First-principles data

| compound | space group | theory | result | measured |
|---|---|---|---|---|
| monoclinic NbTaPdTe6 | #8 | mBEEF | electronic DOS in a window of about ±0.2 eV centered on the Fermi energy 0.257 states/eV per atom | - |
| trigonal CaCs3Ge2Cl9 | #164 | r2SCAN+rVV10 | average Cs Bader charge 0.88 e; average Ca Bader charge 1.57 e; average Ge Bader charge 1.20 e; average Cl Bader charge -0.74 e | - |
| tetragonal SnZnK2Se4 | #121 | r2SCAN+rVV10 | energy separation between the two highest valence bands 0.00 eV | - |
| tetragonal AlBeNa4Si4O12Cl | #82 | r²SCAN | bulk modulus 62 GPa | bulk modulus = 62 GPa (tugtupite) |
| trigonal Zn2Cd2SeTe3 | #156 | HSE06 | calculated lowest direct band-gap energy E_dir 1.049 eV | - |
| MgCo6As4 | P-6m2 | r²SCAN | bulk modulus 155 GPa | - |
| monoclinic AgTlCsTe2 | #12 | r2SCAN+rVV10 | partial DOS of Tl 6s states at E_F per eV and Tl atom 0.18; partial DOS of Tl 6p states at E_F per eV and Tl atom 0.040; partial DOS of Ag 4d states at E_F per eV and Ag atom 0.015; partial DOS of Te 5s states at E_F per eV and Te atom 0.007; partial DOS of Te 5p states at E_F per eV and Te atom 0.23 | - |
| rhombohedral SnTl6Cl8 | #148 | r2SCAN+rVV10 | formation energy -1.18 eV atom⁻¹ | - |
| trigonal NbTi3N4 | #164 | r2SCAN with the coupling to phonons | r2SCAN electronic specific heat coefficient γ, including any spin-orbit correction 8.55 mJ/(mol K²) | - |
| Y3Pt2Sn3 | Cmcm | r²SCAN | average volume per atom 23.4 Å3/atom | - |
| monoclinic Al8Fe3 | #15 | r²SCAN | ρ 4.27 g cm⁻³; E_hull (compound itself excluded from the hull) 10 meV per atom; cohesive energy of the solid 4.11 eV atom⁻¹; N(E_F) 0.25 per eV per atom | - |
| rhombohedral Ni3Pd3Co | #160 | r²SCAN | electronic DOS in a window of about ±0.2 eV centered on the Fermi energy 0.949 states/eV per atom; spin polarization near E_F -67.06 %; largest atomic spin magnetic moment 2.086 μ_B | - |